Q: What does r²SCAN+U give for LiNiSbO4 in No. 74?
A: The M_tot is 0.00 μB per formula unit.

Q: What does DFT (r2SCAN) give for Mn2NiGe in No. 123 (remark: other calculations of this phase find no net moment)?
A: The M_tot is 7.82 μB per formula unit.

Q: What does r²SCAN+rVV10 give for MoCoB in Pnma?
A: The M_tot is 0.00 μB per formula unit.

Q: What does r²SCAN+rVV10 give for TiTaOs2 in No. 225?
A: The M_tot is 0.00 μB per formula unit.

Q: What does DFT (r2SCAN) give for Na5BiUO8 in No. 47?
A: The M_tot is 0.00 μB per formula unit.

Task: estimate the DFT (r2SCAN) result for Na8HfSi6O18 in R-3m.
Answer: M_tot 0.00 μB per formula unit

Task: estimate the DFT (r2SCAN) result for Ca2IrGaC6 in No. 47.
Answer: M_tot 0.00 μB per formula unit

Task: estimate the DFT (PBEsol) result for MnNi2As in No. 123.
Answer: M_tot 0.00 μB per formula unit